Li6HgBi (R-3m) | r2SCAN+rVV10 | net magnetic moment 0.00 μB per formula unit
Ta3Ti2CN4 (P-6m2) | vdW-DF2 | net magnetic moment 0.50 μB per formula unit
CuCdF4 (I4/mcm) | r²SCAN | net magnetic moment 0.00 μB per formula unit
cesium superoxide (Pnma) | r2SCAN+U | net magnetic moment 1.00 μB per formula unit
PuGa5 (Immm) | r²SCAN | net magnetic moment 5.66 μB per formula unit
PtRh2O4 (P2/m) | r²SCAN | net magnetic moment 0.00 μB per formula unit
AlGe5 (C2/m) | r²SCAN | net magnetic moment 0.00 μB per formula unit
Ruddlesden-Popper Sr2HfO4 (I4/mmm) | r²SCAN | net magnetic moment 0.00 μB per formula unit